DFT results

formula & symmetry & theory & remark & result & expt. \\
\hline
Y-Hf-Ru compound Y$_{4}$HfRu & #123 & PBEsol+DMFT & doubtful: the k-mesh, or the interpolation on it, may be too coarse & electronic specific heat coefficient 15.858 mJ/(mol K²) & - \\
lanthanum gallium germanide La$_{5}$Ga$_{2}$Ge$_{5}$ & #12 & r2SCAN meta-GGA & - & E above hull 50 meV per atom; cohesive energy 4.58 eV per atom; DOS at the Fermi level 0.46 per eV per atom; bare Sommerfeld coefficient 13.1 mJ/(mol K²); mass density 6.49 g cm⁻³ & - \\
calcium bismuth fluoride Ca$_{2}$BiF & #14 & r2SCAN, harmonic, at constant volume & - & harmonic heat capacity C$_{V}$ at 298 K (r2SCAN) 93.2 J/(mol K) & - \\
ThPaO4 & R-3m & r2SCAN meta-GGA & - & E above hull 17 meV per atom; cohesive energy 7.94 eV per atom; DOS at the Fermi level 0.30 per eV per atom; bare Sommerfeld coefficient 4.20 mJ/(mol K²); mass density 10.3 g cm⁻³; DFT+SOC formation energy -4.000 eV per atom & - \\
U-Co compound UCo$_{2}$ & #227 & r2SCAN meta-GGA & - & E above hull 10 meV per atom; cohesive energy 5.06 eV per atom; DOS at the Fermi level 0.85 per eV per atom; bare Sommerfeld coefficient 6.00 mJ/(mol K²); mass density 14.5 g cm⁻³; DFT+SOC formation energy -0.128 eV per atom & Sommerfeld coefficient = 35.4 mJ/(mol K²) (enhanced by spin fluctuations, fit with T^3 lnT term below 6 K, specific heat), density = 13.83 g/cm³ (C15) \\
Ta-Nb compound TaNb$_{2}$ & #227 & PBEsol+DMFT & - & electronic specific heat coefficient 5.985 mJ/(mol K²) & - \\
Cu-Al compound CuAl & #8 & r2SCAN meta-GGA & - & E above hull 67 meV per atom; cohesive energy 3.91 eV per atom; DOS at the Fermi level 0.19 per eV per atom; bare Sommerfeld coefficient 0.92 mJ/(mol K²); mass density 5.73 g cm⁻³ & CuAl (η, C2/m): density = 5.31 g/cm³ \\
palladium iridium telluride Pd$_{2}$IrTe$_{6}$ & #12 & r2SCAN+rVV10 & - & E above hull 72 meV per atom; cohesive energy 3.78 eV per atom; DOS at the Fermi level 0.40 per eV per atom; bare Sommerfeld coefficient 8.37 mJ/(mol K²); mass density 8.07 g cm⁻³; DFT+SOC formation energy -0.277 eV per atom & - \\